First-principles data

compound, symmetry, method, remark, result
CaSiTeO₆, "P312, No. 149", r²SCANh, -, cell volume 105.6 Å³; number of atoms in the cell 9
WMoO₆, "Fm3̄m, No. 225", r2SCAN, -, cell volume 439.2 Å³; number of formula units Z 4; volume per atom 13.72 Å³
chlorine pentafluoride, "Cmc2₁, No. 36", r²SCAN+D3(BJ), doubtful: two programs disagree under rev-vdW-DF2, cell volume 319.7 Å³; number of atoms in the cell 24
BiMn₂CoO₆, "Cmc2₁, No. 36", PBE+U, -, cell volume 506.4 Å³; number of formula units Z 4
rutile-type iridium dioxide, -, B3LYP, -, cell volume 64.98 Å³; number of atoms in the cell 6
Ca₂SnPBr₃, "P4/mmm, No. 123", MACE-MPA-0 (machine-learned potential), -, cell volume (7 atoms) 211.6 Å³
C₁₂H₈Br₂FeN₄, "Pnnm, No. 58", r²SCAN+rVV10, -, cell volume (Z = 2) 684.7 Å³
ordered Mg₀.₈Zn₀.₂S₀.₂Te₀.₂Se₀.₆, "P1, No. 1", r²SCAN+rVV10, -, cell volume (10 atoms) 257.6 Å³